compound; space group; theory; result
L21 Cu2NiSn; -; r²SCAN; "unit cell volume (16 atoms) 216.5 Å³; volume per atom 13.53 Å³"
Hg3CrO2F6; C2/m, monoclinic; r2SCAN+U+rVV10; conventional cell volume (24 atoms) 359.5 Å³
La4NiPt3Sn2; Cm, monoclinic; GGA-PBEsol; "conventional cell volume (Z = 2) 475.8 Å³; volume per atom 23.79 Å³"
La2GaAlO6; P4/mmm, tetragonal; PET-MAD-S 1.6 (machine-learned potential); "unit-cell volume 112.2 Å³; number of atoms in the cell 10"